DFT results

According to HSE06 hybrid DFT, Al12 Os3 Ru1 (Amm2, orthorhombic) has a net magnetic moment of 0.00 μB per formula unit.

At the r²SCAN+rVV10 level, Hg4 Mg1 S5 (I4̄, tetragonal) shows a net magnetic moment of 0.00 μB per formula unit.

According to HISS, Br2 Co1 Cr1 Te2 (P1̄, triclinic) (remark: another spin order may be lower) has a net magnetic moment of 3.0 μB per formula unit.

According to HSE06 hybrid DFT, O6 Ra2 Sr1 (C2/m, monoclinic) has a net magnetic moment of 0.00 μB per formula unit.

At the r²SCAN+rVV10 level, Cl4 Th1 (I4₁/a, tetragonal) shows a net magnetic moment of 0.00 μB per formula unit.

According to r2SCAN meta-GGA, Ti6GaSn (Amm2) has a net magnetic moment of 0.00 μB per formula unit.

According to r2SCAN meta-GGA, Ag2 Cd1 S3 Si1 Te1 (Cm, monoclinic) has a net magnetic moment of 0.00 μB per formula unit.

According to r2SCAN meta-GGA, Hf1 Li1 Pd1 Sr1 (P4/nmm, tetragonal) has a net magnetic moment of 0.00 μB per formula unit.